* PuPa2Li3Te6 (C2/m, #12): r²SCAN+rVV10 unit cell volume 691.4 Å³, number of atoms in the cell 24
* RuCo2Ta (P4/mmm, #123): r2SCAN meta-GGA unit cell volume (Z = 1) 52.40 Å³
* La2CoGaO6 (R-3): r²SCAN+rVV10 unit cell volume (hexagonal axes, Z = 3) 337.2 Å³
* TiW5Al2C4 (P3m1): PET-OMAD-S (machine-learned potential) volume of the conventional unit cell (Z = 1) 146.2 Å³
* GeSi3 (R3m, #160): DFT-LDA volume of the conventional unit cell (hexagonal axes) 245.4 Å³, number of atoms in the cell 12
* GeSiO4 (P2/c): PET-OMAD-S (machine-learned potential) unit cell volume 101.4 Å³, number of atoms in the cell 12, volume per atom 8.446 Å³
* Pt2CoTe4 (P-3m1, #164): r²SCAN+rVV10 unit cell volume 1763 Å³, number of atoms in the cell 77
* KCuSe (P63/mmc): HSE06+D3 unit cell volume 135.9 Å³, number of formula units Z 2, volume per atom 22.65 Å³